Calculated properties

Calculations on TmB18C3 (C2/c) with r²SCAN yield a unit cell volume of 1322 Å³ and a number of atoms in the cell of 176.
Calculations on Ba2Ca2SiGeTe8 (Pm) with GAM yield a unit cell volume of 537.7 Å³ and a number of formula units Z of 1.
Calculations on Al4C2SSe (I-4) with PET-OMat-S (machine-learned potential) yield a unit cell volume of 257.9 Å³ and a number of formula units Z of 2.
With PBEsol, we obtain for BeZnSeTe (P3m1) a unit cell volume (Z = 1) of 88.69 Å³.